stishovite (SiO₂) (#136) by r²SCAN -> unit cell volume 46.73 Å³, number of formula units Z 2
Co₂AgSn₄ (#12) by r²SCAN -> unit cell volume (14 atoms) 274.0 Å³
Sr₂Rh₆P₅ (#139) by r²SCAN -> unit cell volume (26 atoms) 451.9 Å³
SrPb₃ (#221) by LAK -> unit cell volume 137.8 Å³, number of formula units Z 1, volume per atom 34.45 Å³
Ca2BeN2 (I4/mmm) by r²SCAN -> unit cell volume 145.3 Å³, number of atoms in the cell 10
Hf₂ZrNbTi₄Si₈ (#25) by PBE -> unit cell volume (16 atoms) 255.5 Å³
Sr₂MgReO₆ (#225) by PBEsol (remark: doubtful) -> unit cell volume (Z = 4) 489.0 Å³, volume per atom 12.23 Å³
AlInN2 (P2/m) by PET-OMat-S (machine-learned potential) -> unit cell volume 129.5 Å³, number of formula units Z 3
CoNi2Pt (I4/mmm) by r²SCAN -> unit cell volume (8 atoms) 95.52 Å³
Au3Cu (Pm-3m) by PET-MAD-S 1.6 (machine-learned potential) -> unit cell volume (4 atoms) 65.04 Å³
Rb₂SeF₄Br₂ (#139) by LDA -> unit cell volume (Z = 2) 430.1 Å³
MnFe₆PtN₂ (#123) by r²SCAN -> unit cell volume (20 atoms) 226.8 Å³
MgZnO₂ (#123) by PBEsol -> unit cell volume 38.19 Å³, number of formula units Z 1
CdZn₂SeTe₂ (#156) by PBEsol -> unit cell volume 168.1 Å³, number of formula units Z 1, volume per atom 28.01 Å³
YPb₂SbO₆ (#12) by vdW-DF2 -> unit cell volume (20 atoms) 309.8 Å³
S (#166) by r²SCAN+D3(BJ) -> unit cell volume (hexagonal axes, 6 atoms) 128.7 Å³, volume per atom 21.45 Å³